{"formula": "tetragonal Hf-Pd-Zn-Sn compound HfPd4Zn2Sn", "sg": "P4/mmm", "xc": "r2SCAN", "colour parameter L*": 72, "CIELAB red-green coordinate a*": 0.00, "b* coordinate in CIELAB colour space": 0.00, "chroma in the CIE L*a*b* colour space": 1}